According to DFT-r2SCAN, Mn23Ta6 (space group Fm-3m) has a total magnetic moment per formula unit of 25.05 μB.
According to r2SCAN0, CaCd2O6 (space group Pbca) has a magnetic moment of 0.00 μB per formula unit.
According to r2SCAN+rVV10, Li2IBr (space group I-42d) has a net moment of 0.00 μB/formula unit.
At the DFT (LDA) level, Fe2ReSi (space group Fm-3m) (remark: another spin order may be lower) shows a magnetic moment per formula unit of 2.47 μB.